| Crystal | Symmetry | Case | Method | Remark | Result |
|---|---|---|---|---|---|
| In5Ga2N7 | P31 | - | HSE06 | - | calculated bandgap energy 1.01 eV |
| Sr3TeS2 | #164 | - | r²SCAN+rVV10 and r²SCAN | - | conduction-band Fröhlich electron–phonon coupling constant 1.61; conduction-band polaron binding energy 50 meV; effective mass of the electron polaron 0.56 mₑ; dimensionless Fröhlich hole–phonon coupling constant 2.26; hole-polaron binding energy Eb 71 meV; hole polaron effective mass 1.4 mₑ |
| MnFe5CoGe | Pm | - | r²SCAN | doubtful | cell volume per atom 12.0 Å³/atom |
| Fm-3m SrO(100) on Pnma GeSe(100), fit 2 | - | - | r²SCAN+rVV10 | - | separation work 0.683 J m⁻²; shortest nearest-neighbour distance across the interface 1.86 Å; interface dipole potential -1.95 eV |
| Sr2ZnO3 | #62 | Zn self-interstitial | r²SCAN with HSE06 band edges | further charges may be stable | number of unpaired electrons in the +2 charge state 0.00; number of unpaired electrons in the +1 charge state 1; number of unpaired electrons in the 0 charge state 0.00 |
| Sc2ZrTaN5 | #1 | nonmagnetic calculation | r²SCAN | - | calculated bandgap energy 1.19 eV |
| Ba6Ni7F26 | Immm | - | r²SCAN+U | - | μ0M 0.043 T |
| K2ZnSnBr6 | #146 | - | HSE06 | - | calculated bandgap energy 3.46 eV |
| 4H-SiC | - | vacancy–Ti complex (V(Si)–Ti(Si)) | HSE06 | Ti_Si–v_Si(-4) may not be converged; Ti_Si–v_Si can rearrange into a lower defect; shallow levels aren't counted | most negative thermodynamically stable charge state -4 e |
| CsPH2 | Imm2 | - | LDA | doubtful: it includes the strain energy of another functional's geometry | E_f -0.33 eV atom⁻¹ |
| ScS | #194 | - | r²SCAN | - | Tc using a Morel–Anderson pseudopotential μ* of 0.10 0.10 K; Tc using a Morel–Anderson pseudopotential μ* of 0.16 0.00 K |
| BTe | #166 | - | r²SCAN and r²SCAN+rVV10 | - | electronic part of the relative permittivity (εel) 8.83; ionic dielectric constant 0.11; refraction index 2.97; n_max − n_min 0.865; reflectance in the transparent region below the gap 0.246; optical polarizability 7.16 Å³ per formula unit |
| AgP10 | #2 | - | r²SCAN+rVV10 | - | average Bader volume of Ag 22.2 Å^3; average Bader volume of P 21.7 Å^3 |
| NiV2S6 | #12 | - | r²SCAN+rVV10 | - | main component Vzz of the EFG tensor at Ni -6.87 ×10²¹ V/m²; EFG asymmetry parameter η at the Ni site 0.21; abs(CQ) for Ni 26.9 MHz; highest nuclear quadrupole resonance frequency of nickel 13.5 MHz; main component Vzz of the EFG tensor at V 2.30 ×10²¹ V/m²; EFG asymmetry parameter η at the V site 0.13 |
| ordered BaZn3.5Cd0.5 | #115 | uniaxial strain ε = +1% along [110] | SevenNet-0 (machine-learned potential) | - | ΔE vs. the undeformed cell 0.118 meV/atom; axial stress under uniaxial loading (tensile positive) 0.167 GPa |
| C8H18N2NiP2S2 | #14 | - | r²SCAN+rVV10 | - | C 2p orbital occupancy per atom 3.2; C 2p-band center vs. VBM (occupied states) -5.54 eV; P 3p orbital occupancy per atom 2.4; P 3p-band center vs. VBM (occupied states) -4.45 eV; S 3p orbital occupancy per atom 4.3; S 3p-band center vs. VBM (occupied states) -2.44 eV |
| MgPt3Zn2 | #123 | - | r²SCAN | metallic, and in good metals electrons carry most of the heat | Pugh ratio (K/G) 2.45; vl 4.37 km s⁻¹; transverse sound velocity 2.25 km s⁻¹; mean sound velocity vm 2.52 km s⁻¹; Debye temperature 307 K; minimum lattice contribution to the thermal conductivity 0.83 W/m·K |
| YAgSnSe3 | #63 | - | r²SCAN shifted to the HSE06 gap | - | calculated onset energy in excess of the band gap Eg 0.81 eV; optical absorption edge at 10 μm⁻¹ (direct transitions only) 2.47 eV; direct optical absorption coefficient α at λ = 589 nm 0.00 per μm; ideal solar cell efficiency for a 0.5 μm thick absorber with direct absorption only 10.1 % |
| Sc8P3NSe3 | #166 | - | r²SCAN | - | cell volume per atom 19.7 Å³/atom |
| YbHg(100) (Pm-3m)/SiSe2(010) (Ibam) interface | - | - | r²SCAN+rVV10 | this method failed a lab check: work of separation | separation work 1.94 J m⁻² |
| Zr2AgCd | #123 | - | r²SCAN | - | density ρ 8.145 g/cm³; ⟨dNN⟩ 3.034 Å; cell parameter a 3.083 Å; unit cell dimension c 8.637 Å; ⟨d⟩ from the Cd site to its 12 NNs 3.108 Å |
| hafnon (HfSiO4) | - | H–P complex (H(i)–P(Si)) | HSE06 | the host may rearrange around P_Si–H_i(-6); some electrons of P_Si–H_i(-6) may be the host's own; P_Si–H_i(-6) may not be converged; shallow levels aren't counted | most negative thermodynamically stable charge state -6 e |
| AgZn2AlS4 | I-42m | interstitial H | HSE06 | - | (+1/-1) level relative to the valence band maximum 2.11 eV; (+1/-1) level's depth below the conduction band minimum 0.98 eV |
| Sr4MgAg | #11 | - | r²SCAN | - | distance to the convex hull 70 meV/atom; cohesive energy per atom 2.02 eV atom⁻¹; density ρ 3.23 g/cm³ |